First-principles data

According to DFT (r2SCAN), N2 Ti1 W1 in Imm2 has an electronic density of states at the Fermi level N(E$_F$) of 0.04 per eV per atom.